At the r2SCAN and r2SCAN+rVV10 level, 6H-cadmium diiodide in P3m1 (remark: signs depend on the cell's orientation) shows an electrons' part of the Pockels coefficient (r51) of 0.26 pm/V, an electrons' part of the Pockels coefficient (r33) of 0.20 pm/V, an electrons' part of the Pockels coefficient (r13) of 0.22 pm/V and an electrons' part of the Pockels coefficient (r22) of 0.00 pm/V.

According to r2SCAN meta-GGA, IrNb3(PO4)6 in R3 (remark: signs depend on the cell's orientation) has an electrons' part of the Pockels coefficient (r33) of 6.65 pm/V, an electrons' part of the Pockels coefficient (r22) of -4.85 pm/V, an electrons' part of the Pockels coefficient (r51) of -3.90 pm/V, an electrons' part of the Pockels coefficient (r13) of -3.77 pm/V, an electrons' part of the Pockels coefficient (r11) of 0.59 pm/V and an electrons' part of the Pockels coefficient (r41) of 0.00 pm/V.

According to r2SCAN and r2SCAN+U, SrLaCoO4 in I4mm (remark: signs depend on the cell's orientation) has an electrons' part of the Pockels coefficient (r13) of 1.67 pm/V, an electrons' part of the Pockels coefficient (r51) of 1.80 pm/V and an electrons' part of the Pockels coefficient (r33) of 3.08 pm/V.

According to r2SCAN meta-GGA, Be2Si2AsP3 in C2 (remark: signs depend on the cell's orientation) has an electrons' part of the Pockels coefficient (r41) of -0.75 pm/V, an electrons' part of the Pockels coefficient (r52) of -0.74 pm/V, an electrons' part of the Pockels coefficient (r12) of 0.83 pm/V, an electrons' part of the Pockels coefficient (r61) of 0.84 pm/V, an electrons' part of the Pockels coefficient (r63) of -0.73 pm/V and an electrons' part of the Pockels coefficient (r43) of -0.75 pm/V.

At the r2SCAN meta-GGA level, luzonite-type InGa3P4 in P-43m (remark: signs depend on the cell's orientation) shows an electrons' part of the Pockels coefficient (r41) of -2.18 pm/V.

At the r2SCAN and r2SCAN+rVV10 level, tetragonal AgZn2InTe4 in I-42m (remark: signs depend on the cell's orientation) shows an electrons' part of the Pockels coefficient (r63) of -4.96 pm/V and an electrons' part of the Pockels coefficient (r41) of -4.91 pm/V.

According to r2SCAN meta-GGA, tetragonal AgAl3As2Se2 in P-4m2 (remark: signs depend on the cell's orientation) has an electrons' part of the Pockels coefficient (r51) of -1.04 pm/V and an electrons' part of the Pockels coefficient (r13) of -1.06 pm/V.

At the r2SCAN meta-GGA level, monoclinic lanthanum yttriate in C2 (remark: signs depend on the cell's orientation) shows an electrons' part of the Pockels coefficient (r32) of -0.07 pm/V, an electrons' part of the Pockels coefficient (r22) of -0.05 pm/V, an electrons' part of the Pockels coefficient (r61) of 0.17 pm/V, an electrons' part of the Pockels coefficient (r12) of 0.17 pm/V, an electrons' part of the Pockels coefficient (r43) of -0.07 pm/V and an electrons' part of the Pockels coefficient (r41) of 0.00 pm/V.

According to r2SCAN meta-GGA, orthorhombic silicon(IV) oxide in C222 (remark: signs depend on the cell's orientation) has an electrons' part of the Pockels coefficient (r41) of 0.04 pm/V, an electrons' part of the Pockels coefficient (r63) of 0.04 pm/V and an electrons' part of the Pockels coefficient (r52) of 0.04 pm/V.

According to r2SCAN and r2SCAN+rVV10, HgCd3S4 in P-43m (remark: signs depend on the cell's orientation) has an electrons' part of the Pockels coefficient (r41) of -2.84 pm/V.

According to r2SCAN meta-GGA, hexagonal NaY3SiS7 in P6_3 (remark: signs depend on the cell's orientation) has an electrons' part of the Pockels coefficient (r13) of 0.05 pm/V, an electrons' part of the Pockels coefficient (r33) of -0.54 pm/V, an electrons' part of the Pockels coefficient (r51) of 0.05 pm/V and an electrons' part of the Pockels coefficient (r41) of 0.00 pm/V.

At the r2SCAN meta-GGA level, α-lead(II) orthovanadate (remark: signs depend on the cell's orientation) shows an electrons' part of the Pockels coefficient (r61) of -0.70 pm/V, an electrons' part of the Pockels coefficient (r12) of -0.62 pm/V, an electrons' part of the Pockels coefficient (r22) of 0.73 pm/V, an electrons' part of the Pockels coefficient (r41) of 0.32 pm/V, an electrons' part of the Pockels coefficient (r52) of 0.28 pm/V and an electrons' part of the Pockels coefficient (r43) of 0.04 pm/V.

At the r2SCAN and r2SCAN+rVV10 level, tetragonal ZnInAlTe4 in I-4 (remark: signs depend on the cell's orientation) shows an electrons' part of the Pockels coefficient (r41) of 4.09 pm/V, an electrons' part of the Pockels coefficient (r63) of 4.09 pm/V, an electrons' part of the Pockels coefficient (r51) of -0.06 pm/V and an electrons' part of the Pockels coefficient (r13) of -0.06 pm/V.

According to r2SCAN meta-GGA, rhombohedral YAsO3 in R3m (remark: signs depend on the cell's orientation) has an electrons' part of the Pockels coefficient (r22) of -0.93 pm/V, an electrons' part of the Pockels coefficient (r33) of -1.11 pm/V, an electrons' part of the Pockels coefficient (r13) of 0.18 pm/V and an electrons' part of the Pockels coefficient (r51) of 0.20 pm/V.

According to r2SCAN meta-GGA, SrGaPO in P63mc (remark: signs depend on the cell's orientation) has an electrons' part of the Pockels coefficient (r33) of 1.12 pm/V, an electrons' part of the Pockels coefficient (r51) of 0.14 pm/V and an electrons' part of the Pockels coefficient (r13) of 0.09 pm/V.

At the r2SCAN meta-GGA level, orthorhombic Ba2LaInO5 in Cmc2_1 (remark: signs depend on the cell's orientation) shows an electrons' part of the Pockels coefficient (r42) of -0.24 pm/V, an electrons' part of the Pockels coefficient (r13) of 0.42 pm/V, an electrons' part of the Pockels coefficient (r51) of 0.46 pm/V, an electrons' part of the Pockels coefficient (r23) of -0.22 pm/V and an electrons' part of the Pockels coefficient (r33) of 0.07 pm/V.